Computed values

SevenNet-l3i5 (machine-learned potential) gives tetragonal La$_{2}$NiHfO$_{6}$ (space group P4/mmm) a unit cell volume (Z = 1) of 131.4 Å³ and a volume per atom of 13.14 Å³.